PBE0 predicts that UO (Fm-3m) has a volume of the conventional unit cell (Z = 4) of 116.8 Å³. AM05 predicts that HfZrPd3Ag (No. 44) has a volume of the conventional unit cell (Z = 4) of 405.6 Å³ and a volume per atom of 16.90 Å³. r²SCAN predicts that Zn3BeAl8O16 (P63mc) has a volume of the conventional unit cell (Z = 2) of 512.4 Å³. r²SCAN gives RbPt2Zn3 (No. 63) a volume of the conventional unit cell (24 atoms) of 497.0 Å³. GGA-PBE gives hcp Rh (P63/mmc) a volume of the conventional unit cell (2 atoms) of 28.41 Å³. r2SCAN+rVV10 gives Hf4O (No. 221) a volume of the conventional unit cell (5 atoms) of 89.42 Å³. GGA-PBE predicts that VMo2Mn3C4 (Amm2) has a volume of the conventional unit cell (Z = 2) of 186.4 Å³. GGA-PBEsol gives SnPb3Se2Te2 (Imm2) a volume of the conventional unit cell of 484.8 Å³ and a number of atoms in the cell of 16. GGA-PBEsol gives LiAg3Cl4 (Pm-3m) a volume of the conventional unit cell of 157.6 Å³ and a number of formula units Z of 1. GGA-PBEsol predicts that Sn5Se4Te (No. 139) has a volume of the conventional unit cell of 546.5 Å³ and a number of formula units Z of 2. GGA-PBEsol predicts that YCu3P2 (No. 164) has a volume of the conventional unit cell (6 atoms) of 86.58 Å³ and a volume per atom of 14.43 Å³. HSEsol predicts that Tl2ZnSnSe4 (No. 121) has a volume of the conventional unit cell of 421.6 Å³, a number of formula units Z of 2 and a volume per atom of 26.35 Å³.